{"compound": "HfZr₂NbS₈", "space_group": "#12", "system": "nanosheet, 1 ML", "method": "LDA", "cleavage energy [J/m2]": 0.30}